Formula; Space group; Theory; Remark; Static dielectric constant κ
thallium aluminum molybdenum oxide TlAlMo2O8; P-3m1; DFT (r2SCAN); has imaginary modes; 9